Calculated properties

CrTi3S8 in R-3m
functional: r2SCAN+rVV10
mean net atomic charge of Cr from Bader analysis: 1.39 e
mean net atomic charge of Ti from Bader analysis: 1.84 e
mean net atomic charge of S from Bader analysis: -0.87 e

TlRa2BiO6 in I4/m
functional: r2SCAN
mean net atomic charge of Tl from Bader analysis: 1.64 e
mean net atomic charge of Ra from Bader analysis: 1.64 e
mean net atomic charge of Bi from Bader analysis: 2.53 e
mean net atomic charge of O from Bader analysis: -1.24 e

BiAuCl₆ in P1̄, No. 2
functional: r2SCAN+rVV10
mean net atomic charge of Bi from Bader analysis: 1.77 e
mean net atomic charge of Au from Bader analysis: 0.85 e
mean net atomic charge of Cl from Bader analysis: -0.44 e

NiPd₂ in C2/m, No. 12
functional: r2SCAN
mean net atomic charge of Ni from Bader analysis: 0.35 e
mean net atomic charge of Pd from Bader analysis: -0.17 e

ordered CaSe₀.₇₅S₀.₂₅ in P4/mmm, No. 123
functional: r2SCAN+rVV10
mean net atomic charge of Ca from Bader analysis: 1.50 e
mean net atomic charge of Se from Bader analysis: -1.49 e
mean net atomic charge of S from Bader analysis: -1.54 e

Rh₂Te in P6̄2m, No. 189
functional: r2SCAN
mean net atomic charge of Rh from Bader analysis: -0.18 e
mean net atomic charge of Te from Bader analysis: 0.35 e

Hf₃ZnIn₂ in P4/mmm, No. 123
functional: r2SCAN
mean net atomic charge of Hf from Bader analysis: 0.86 e
mean net atomic charge of Zn from Bader analysis: -1.01 e
mean net atomic charge of In from Bader analysis: -0.79 e

Ti2MnFe3 in P63/mmc
functional: r2SCAN
mean net atomic charge of Ti from Bader analysis: 1.25 e
mean net atomic charge of Mn from Bader analysis: -0.41 e
mean net atomic charge of Fe from Bader analysis: -0.69 e

La4AgIn3 in P4/mmm
functional: r2SCAN
mean net atomic charge of La from Bader analysis: 1.19 e
mean net atomic charge of Ag from Bader analysis: -1.19 e
mean net atomic charge of In from Bader analysis: -1.20 e

Cs₂PbCd₂S₄ in C2/m, No. 12
functional: r2SCAN+rVV10
mean net atomic charge of Cs from Bader analysis: 0.80 e
mean net atomic charge of Pb from Bader analysis: 1.04 e
mean net atomic charge of Cd from Bader analysis: 0.84 e
mean net atomic charge of S from Bader analysis: -1.08 e

Ti₂Ga₃ in P4/m, No. 83
functional: r2SCAN
mean net atomic charge of Ti from Bader analysis: 1.05 e
mean net atomic charge of Ga from Bader analysis: -0.70 e

Ni₅RhGa₂ in Pbam, No. 55
functional: r2SCAN
mean net atomic charge of Ni from Bader analysis: -0.09 e
mean net atomic charge of Rh from Bader analysis: -0.56 e
mean net atomic charge of Ga from Bader analysis: 0.51 e

Zr₃BTe in Cmcm, No. 63
functional: r2SCAN
mean net atomic charge of Zr from Bader analysis: 1.24 e
mean net atomic charge of B from Bader analysis: -2.17 e
mean net atomic charge of Te from Bader analysis: -1.55 e

Sr₂NiSn₆ in P3̄m1, No. 164
functional: r2SCAN
mean net atomic charge of Sr from Bader analysis: 1.35 e
mean net atomic charge of Ni from Bader analysis: -0.47 e
mean net atomic charge of Sn from Bader analysis: -0.37 e

Ag₂SnTe₃ in Cmc2₁, No. 36
functional: r2SCAN+rVV10
mean net atomic charge of Ag from Bader analysis: 0.14 e
mean net atomic charge of Sn from Bader analysis: 0.80 e
mean net atomic charge of Te from Bader analysis: -0.36 e

Sc₄CuC₂S in P6̄m2, No. 187
functional: r2SCAN
mean net atomic charge of Sc from Bader analysis: 1.70 e
mean net atomic charge of Cu from Bader analysis: -1.01 e
mean net atomic charge of C from Bader analysis: -2.20 e
mean net atomic charge of S from Bader analysis: -1.40 e

YNiGa₄ in Cmcm, No. 63
functional: r2SCAN
mean net atomic charge of Y from Bader analysis: 1.62 e
mean net atomic charge of Ni from Bader analysis: -0.76 e
mean net atomic charge of Ga from Bader analysis: -0.21 e

ZrTi₂Ni₂Pd₂As₄ in Pm, No. 6
functional: r2SCAN
mean net atomic charge of Zr from Bader analysis: 1.65 e
mean net atomic charge of Ti from Bader analysis: 1.47 e
mean net atomic charge of Ni from Bader analysis: -0.18 e
mean net atomic charge of Pd from Bader analysis: -0.44 e
mean net atomic charge of As from Bader analysis: -0.84 e

ZrVP in Pnma, No. 62
functional: r2SCAN
mean net atomic charge of Zr from Bader analysis: 1.36 e
mean net atomic charge of V from Bader analysis: 0.56 e
mean net atomic charge of P from Bader analysis: -1.92 e

Sr2GdBiO6 in P21/c
functional: r2SCAN
mean net atomic charge of Sr from Bader analysis: 1.62 e
mean net atomic charge of Gd from Bader analysis: 2.13 e
mean net atomic charge of Bi from Bader analysis: 2.58 e
mean net atomic charge of O from Bader analysis: -1.33 e

Zr6Cu5Al in Immm
functional: r2SCAN
mean net atomic charge of Zr from Bader analysis: 1.20 e
mean net atomic charge of Cu from Bader analysis: -1.26 e
mean net atomic charge of Al from Bader analysis: -0.93 e

Na₃In₃RhO₈ in R3̄m, No. 166
functional: r2SCAN
mean net atomic charge of Na from Bader analysis: 0.87 e
mean net atomic charge of In from Bader analysis: 1.89 e
mean net atomic charge of Rh from Bader analysis: 1.58 e
mean net atomic charge of O from Bader analysis: -1.23 e

C5H8Cl3MnNO in P21/c
functional: r2SCAN+rVV10
mean net atomic charge of N from Bader analysis: -1.36 e
mean net atomic charge of H from Bader analysis: 0.30 e
mean net atomic charge of Mn from Bader analysis: 1.45 e
mean net atomic charge of C from Bader analysis: 0.20 e
mean net atomic charge of O from Bader analysis: -1.25 e
mean net atomic charge of Cl from Bader analysis: -0.75 e

La₂MnAuC in P4/mmm, No. 123
functional: r2SCAN
mean net atomic charge of La from Bader analysis: 1.52 e
mean net atomic charge of Mn from Bader analysis: 0.39 e
mean net atomic charge of Au from Bader analysis: -1.57 e
mean net atomic charge of C from Bader analysis: -1.87 e